DFT results

tetragonal CuSrCl4 (space group I4/mcm, tetragonal) by SevenNet-l3i5 (machine-learned potential) (remark: not the ground state) => lowest zone-center optical phonon frequency (negative if imaginary) 55.10 cm^-1
Zr2Ni3Si (space group R-3m) by DFT (r2SCAN) => bulk resistivity times mean free path along the axis where the product is largest 18.2 ×10⁻¹⁶ Ω m²
NaSi (space group C2/c) by DFT (r2SCAN) => E_above_hull 0.0 meV/atom, cohesive energy (E_coh) 2.94 eV atom⁻¹, ρ_calc 1.79 g/cm³
orthorhombic HfCo2Ge (space group Cmcm, orthorhombic) by DFT (r2SCAN) => per-atom electron population of the occupied Co(3d) states 7.8, mean energy of the filled cobalt 3d states measured from the valence band edge -2.34 eV, per-atom electron population of the occupied Hf(5d) states 3.2, mean energy of the filled hafnium 5d states measured from the valence band edge -2.68 eV, per-atom electron population of the occupied Ge(4s) states 1.4, mean energy of the filled germanium 4s states measured from the valence band edge -9.81 eV